Calculated properties

DFT (r2SCAN) gives Y3Au7Si4 (C2/m) a density of electronic states at ε_F of 0.28 per eV per atom.
DFT (r2SCAN) gives NbRuPd (Cmcm) a density of electronic states at ε_F of 0.71 per eV per atom.
DFT (r2SCAN) gives Y6Al2Sb (Immm) a density of electronic states at ε_F of 0.67 per eV per atom.
DFT (r2SCAN) gives LaAgIn3 (I4mm) a density of electronic states at ε_F of 0.25 per eV per atom.
DFT (r2SCAN) gives Ca4Mg3Au (P4/mmm) a density of electronic states at ε_F of 0.76 per eV per atom.
DFT (r2SCAN) gives Ca5Ga4 (C2/m) a density of electronic states at ε_F of 0.58 per eV per atom.
DFT (r2SCAN) gives ordered Zr0.75Ti0.25Rh (P4/mmm) a density of electronic states at ε_F of 1.20 per eV per atom.
r2SCAN+rVV10 gives La4BiAsSe2 (P2/m) a density of electronic states at ε_F of 0.42 per eV per atom.
r2SCAN+rVV10 gives Y2ScTe2 (P4/mbm) a density of electronic states at ε_F of 0.60 per eV per atom.
DFT (r2SCAN) predicts that Ag5Te4 (P-1) has a density of electronic states at ε_F of 0.30 per eV per atom.
DFT (r2SCAN) gives TiV2Mo3B4 (Amm2) a density of electronic states at ε_F of 0.29 per eV per atom.
r2SCAN+rVV10 predicts that HgAs2 (C2/m) has a density of electronic states at ε_F of 0.11 per eV per atom.